CaTi2O5 in Pbam, Ca on Ti's site, site 4h at 0.12 0.64 0.5 by r2SCAN with HSE06 band edges → (4+/3+) CTL below the CBM 3.87 eV, (1-/2-) CTL above the VBM 1.41 eV, (1-/2-) CTL below the CBM 2.88 eV
rhombohedral BaTiO3 in R3m, Cr in an interstitial position by r2SCAN with HSE06 band edges (remark: further charges may be stable) → (6+/5+) CTL below the CBM 3.42 eV, (5+/4+) CTL below the CBM 3.08 eV, (4+/3+) CTL above the VBM 1.06 eV, (4+/3+) CTL below the CBM 2.90 eV
wurtzite-derived Mg2SbN3 in Cmc21, Sb on N's site, site 8b at 0.16 0.17 0.39 by r2SCAN with HSE06 band edges (remark: further charges may be stable) → (4+/3+) CTL below the CBM 2.25 eV, (3+/2+) CTL above the VBM 0.80 eV, (3+/2+) CTL below the CBM 1.91 eV, (2+/1+) CTL above the VBM 1.23 eV, (2+/1+) CTL below the CBM 1.47 eV, (1+/0) CTL above the VBM 1.57 eV
scheelite-type YVO4, native vanadium interstitial by DD-RSH-CAM → (5+/4+) CTL below the CBM 5.30 eV, (4+/3+) CTL above the VBM 1.33 eV, (4+/3+) CTL below the CBM 4.39 eV, (3+/2+) CTL above the VBM 2.14 eV, (3+/2+) CTL below the CBM 3.57 eV
zinc-blende InP in F-43m, Zr on In's site by DD-RSH-CAM (remark: further charges may be stable) → (1+/0) CTL below the CBM 0.00 eV
MgZnO2 in R-3m, Al on Mg's site by r2SCAN with HSE06 band edges → (1+/0) CTL below the CBM 0.02 eV